First-principles data

- Cr3CsSb5 in Amm2, orthorhombic: DFT (r2SCAN) total magnetic moment 0.00 μB per formula unit